DFT results

r²SCAN predicts that BaGeO3 (P-62m) has an E$_f$ of -2.4 eV/atom.
mBEEF gives Ag2ZrCl6 (R-3) (remark: doubtful: it includes the strain energy of another functional's geometry) an E$_f$ of -1.4 eV/atom.
r²SCAN predicts that Fr3ZnF6 (Fm-3m) has an E$_f$ of -2.6 eV/atom.
r²SCAN gives Ca$_2$La$_3$Ru (Immm) an E$_f$ of -0.1 eV/atom.
r²SCAN gives Sr$_6$Sn$_2$N (P-3m1) an E$_f$ of -0.7 eV/atom.
SevenNet-l3i5 (machine-learned potential) predicts that Ti$_2$Co$_2$Cu$_2$PbAl (P-4m2) has an E$_f$ of -0.2 eV/atom.
LAK predicts that Ti$_2$GeC (R3m) (remark: doubtful: it includes the strain energy of another functional's geometry) has an E$_f$ of -0.8 eV/atom.
GGA-PBEsol predicts that LiMgLa$_2$Au$_4$Zn$_4$ (C2/m) has an E$_f$ of -0.5 eV/atom.
DFT-LDA gives ordered ZnS$_{0.25}$Se$_{0.75}$ (Pmm2) (remark: doubtful: it includes the strain energy of another functional's geometry) an E$_f$ of -0.7 eV/atom.
r2SCAN+U+rVV10 predicts that RbNiRuCl$_6$ (P312) has an E$_f$ of -1.2 eV/atom.
r²SCAN gives Fe$_3$RuRh$_6$ (P2$_1$/m) an E$_f$ of -0.1 eV/atom.
RPA gives tantalum tetrachloride (TaCl$_4$) (C2/m) (on the r2SCAN+rVV10 structure) an E$_f$ of -1.5 eV/atom. In the lab, it shows a formation enthalpy of -705 kJ/mol, or -1.461 eV/atom (monoclinic, 298 K).